1. C8H5BrCl3N3 (space group P21/m): HSE06 hybrid DFT calculated Eg^dir 3.25 eV, calculated band gap including spin-orbit coupling 3.18 eV
2. monoclinic TlBa2PaO6 (space group C2/m): HSE06 hybrid DFT calculated Eg^dir 4.12 eV, calculated band gap including spin-orbit coupling 3.67 eV, calculated lowest direct bandgap including spin-orbit interaction 3.94 eV
3. orthorhombic CdAlBiTe (space group Pmn21): HSE06 hybrid DFT calculated Eg^dir 0.78 eV, calculated band gap including spin-orbit coupling 0.33 eV
4. tetragonal RbTlH2Cl4 (space group I422): HSE06 hybrid DFT calculated Eg^dir 5.26 eV, calculated band gap including spin-orbit coupling 4.51 eV, calculated lowest direct bandgap including spin-orbit interaction 4.66 eV
5. monoclinic NbS2Cl2 (space group C2/m), structure from r2SCAN with the rVV10 vdW correction: CAM-B3LYP calculated Eg^dir 5.35 eV
6. tetragonal RbTlCaCl4 (space group I4mm): HSE06 hybrid DFT calculated Eg^dir 5.48 eV, calculated band gap including spin-orbit coupling 5.07 eV, calculated lowest direct bandgap including spin-orbit interaction 5.07 eV
7. rhombohedral CoThF6 (space group R-3): HSE06 hybrid DFT calculated Eg^dir 5.22 eV, calculated band gap including spin-orbit coupling 5.19 eV
8. orthorhombic Li3VF6: HSE06 hybrid DFT calculated Eg^dir 3.69 eV